Calculated properties

Q: What does DFT (r2SCAN) give for BaBe(BF4)F3 (P21)?
A: The ΔEf is -3.62 eV atom⁻¹.

Task: estimate the r2SCAN+U result for Sr2NiRuO6 (I4/m).
Answer: theoretical density 5.96 g/cm^3, energy above the lowest-energy combination of other phases 8 meV atom⁻¹ and electronic density of states at the Fermi level N(EF) 0.48 per eV per atom

Task: estimate the DFT-PBEsol result for B2 AlIr.
Answer: bulk modulus B0 249 GPa

Q: What does DFT (r2SCAN) give for CeTh3O8 (I4/mmm)?
A: The theoretical density is 9.30 g/cm^3, the energy above the lowest-energy combination of other phases is 6 meV atom⁻¹ and the crystal binding energy relative to isolated atoms is 7.78 eV atom⁻¹.